- AgIn2PSe2 (space group I-4m2), Cr on In's site: HSE06 transition level above valence band (0/-1) 0.67 eV, transition level below conduction band (0/-1) 0.19 eV
- cubic K3Sb (space group Fm-3m), Sr replacing K, site 8c at 0.25 0.25 0.25: r2SCAN+rVV10 with HSE06 band edges transition level above valence band (+1/0) 1.46 eV, transition level below conduction band (+1/0) 0.01 eV
- monoclinic HfO2, defect pair of S replacing O and C replacing O: r²SCAN (remark: C_O–S_O(+4) may not be converged; a level of C_O–S_O may be missing) transition level above valence band (+4/+2) 1.67 eV
- CdZnSe2 (space group P-4m2), interstitial Se: r2SCAN+rVV10 with HSE06 band edges transition level above valence band (+1/0) 0.28 eV, transition level below conduction band (+1/0) 1.56 eV
- Tm6UO12 (space group R-3), Zr on Tm's site: r2SCAN with HSE06 band edges (remark: further charges may be stable; Its formation energy is below zero at every Fermi level, so either the crystal takes up this defect in bulk, or a competing phase that would limit it isn't listed; 4f levels left out) transition level above valence band (+1/0) 2.68 eV, transition level below conduction band (+1/0) 1.04 eV
- MgCdSi2As4 (space group I-4), Li replacing Cd: r2SCAN with HSE06 band edges transition level above valence band (0/-1) 0.03 eV, transition level below conduction band (0/-1) 1.85 eV
- CaGa2As2 (space group P63/mmc), Sn replacing As: r2SCAN with HSE06 band edges transition level above valence band (0/-1) 0.01 eV, transition level below conduction band (0/-1) 0.47 eV
- YAl7N8 (space group Cm), Mg on Y's site: HSE06 (remark: further charges may be stable) transition level above valence band (0/-1) 0.62 eV, transition level below conduction band (0/-1) 3.91 eV